First-principles data

Within PET-OMAD-S (machine-learned potential), InN₄Sc₃ [#166] is found to have a unit cell volume (hexagonal axes) of 275.9 Å³, a number of formula units Z of 3 and a volume per atom of 11.50 Å³.